According to r2SCAN+rVV10, Ba6AsS4 (Cmcm) has a saturation magnetic polarisation Js of 0.028 T and a spin polarisation at the Fermi level of 37 %.

According to r2SCAN+U, Sr4Fe3MoO12 (P4/mmm) has a saturation magnetic polarisation Js of 0.19 T.

According to r2SCAN meta-GGA, Ce5Ge3C (Pm) has a saturation magnetic polarisation Js of 0.22 T and a spin polarisation at the Fermi level of 91 %.

At the r2SCAN+rVV10 level, Mn2PdTe4 (Fd-3m) shows a saturation magnetic polarisation Js of 0.42 T and a spin polarisation at the Fermi level of 51 %.

Experiment gives Co2CrAl (Fm-3m) a saturation moment per atom of 0.325 μB (approximate value, sample possibly site-disordered). At the r2SCAN meta-GGA level, L21 Co2CrAl shows a saturation magnetic polarisation Js of 0.77 T and a spin polarisation at the Fermi level of 97 %.

At the r2SCAN+rVV10 level, MnZr6Cl15 (Im-3m) shows a saturation magnetic polarisation Js of 0.044 T and a spin polarisation at the Fermi level of -100 %.

According to r2SCAN meta-GGA, LaAg2F8 (I422) has a saturation magnetic polarisation Js of 0.066 T.

At the r2SCAN meta-GGA level, Sc2TiCo3 (Cmmm) shows a saturation magnetic polarisation Js of 0.17 T and a spin polarisation at the Fermi level of 55 %.